When Y3O4I (space group P4/mmm) is calculated with LDA, the volume of the unit cell is 135.3 Å³ and the number of formula units Z is 1.
When PdNiF6 (space group R-3) is calculated with PBEsol, the volume of the unit cell (hexagonal axes) is 280.5 Å³ and the number of formula units Z is 3.
When Ti5NiRu4 (space group P4/mmm) is calculated with r2SCAN, the volume of the unit cell is 142.3 Å³ and the number of formula units Z is 1.
We ran PBEsol on Na2MgZnF6 (space group R3) and found that its volume of the unit cell (hexagonal axes) is 724.5 Å³ and its number of atoms in the cell is 60.
When Y4GePTe2 (space group P2/m) is calculated with r²SCAN+rVV10, the volume of the unit cell is 212.2 Å³ and the number of formula units Z is 1.
When rock-salt ScN (space group Fm-3m) is calculated with PBE, the volume of the unit cell (Z = 4) is 91.49 Å³ and the volume per atom is 11.44 Å³.
We ran PBE+D3(BJ) on ZrPtS2Se2 (space group C2/m) and found that its volume of the unit cell is 251.2 Å³, its number of formula units Z is 2 and its volume per atom is 20.93 Å³.
We ran MS2 on Al2AsSb (space group P3m1) and found that its volume of the unit cell is 104.1 Å³ and its number of atoms in the cell is 4.
We ran r²SCAN+rVV10 on CsLa2ThSb2Te2 (space group R-3m) and found that its volume of the unit cell (hexagonal axes) is 903.1 Å³ and its number of atoms in the cell is 24.
When Pd2AgAu (space group I4/mmm) is calculated with r2SCAN, the volume of the unit cell (Z = 2) is 128.6 Å³.
We ran PBEsol on alpha-Ge3N4 and found that its volume of the unit cell is 349.1 Å³ and its number of formula units Z is 4.
When RbCuMnN2 (space group P-4m2) is calculated with PBE, the volume of the unit cell (Z = 1) is 83.66 Å³ and the volume per atom is 16.73 Å³.
When GdYCo4B4 (space group P4/mmm) is calculated with PBE+U, the volume of the unit cell is 120.2 Å³ and the number of formula units Z is 1.
When Ba3Li2Zn (space group P4/mmm) is calculated with HISS+SOC, the volume of the unit cell (Z = 1) is 247.3 Å³ and the volume per atom is 41.21 Å³.
When TiAl5 (space group P6322) is calculated with PBEsol, the volume of the unit cell is 191.6 Å³ and the number of formula units Z is 2.
When BaHo2ZnO5 (space group Pnma) is calculated with r²SCANh, the volume of the unit cell is 487.1 Å³, the number of formula units Z is 4 and the volume per atom is 13.53 Å³.